First-principles data

[Boltzmann transport at a constant relaxation time (r²SCAN's bands fitted to HSE06's, with spin-orbit coupling)] HfMoTe2Se2 (space group #164), temperature: 300, bands: hse06: Seebeck coefficient without doping at 300 K = -140 μV/K